First-principles data

Within r2SCAN meta-GGA, GaAlI4 (space group Pnna) is found to have a magnetization M of 0.00 Bohr magnetons per atom.

Nb2V2O5 (space group C2/m) was studied in r2SCAN+U, where its magnetization M equals 0.00 Bohr magnetons per atom.

TaWO5 (space group C2/c) was studied in r2SCAN+U, where its magnetization M equals 0.00 Bohr magnetons per atom.

Within r2SCAN+rVV10, CdGa2SnAs4 (space group I-42m) is found to have a magnetization M of 0.00 Bohr magnetons per atom.

Within r2SCAN meta-GGA, MnFeAs (space group P-62m) is found to have a magnetization M of 0.00 Bohr magnetons per atom.

TiV2O7 (space group P21/c) was studied in r2SCAN+U, where its magnetization M equals 0.00 Bohr magnetons per atom.

Within r2SCAN meta-GGA, Sr2IrAl2 (space group R-3m) is found to have a magnetization M of 0.10 Bohr magnetons per atom.

NaNpWO4(SO4) (space group C2) was studied in r2SCAN meta-GGA, where its magnetization M equals 0.00 Bohr magnetons per atom.